Task: estimate the PBE result for monoclinic B4Ta2TiV in P2/m, #10.
Answer: volume of the conventional unit cell 91.03 Å³ and number of atoms in the cell 8

Q: What does r2SCAN give for CsTlSe2 in I4/mcm?
A: The volume of the conventional unit cell (Z = 4) is 557.6 Å³ and the volume per atom is 34.85 Å³.

Task: estimate the PET-OMAD-S (machine-learned potential) result for Cs5KS6 in Amm2.
Answer: volume of the conventional unit cell 874.7 Å³, number of formula units Z 2 and volume per atom 36.45 Å³

Q: What does PBEsol give for rhombohedral LaLiTe2 in R-3m, #166?
A: The volume of the conventional unit cell (hexagonal axes) is 363.5 Å³ and the number of atoms in the cell is 12.

Task: estimate the CHGNet 0.3.0 (machine-learned potential) result for SnF2 in P41212.
Answer: volume of the conventional unit cell (12 atoms) 223.5 Å³ and volume per atom 18.63 Å³

Q: What does PET-OMAD-S (machine-learned potential) give for rhombohedral MgS2 in R-3m, #166?
A: The volume of the conventional unit cell (hexagonal axes, Z = 3) is 181.6 Å³.

Task: estimate the vdW-DF3-opt2 result for orthorhombic K2O2 (potassium peroxide) in Cmce, #64.
Answer: volume of the conventional unit cell (Z = 4) 297.8 Å³

Task: estimate the r2SCAN result for orthorhombic InSn in Cmme, #67.
Answer: volume of the conventional unit cell (8 atoms) 216.0 Å³ and volume per atom 27.00 Å³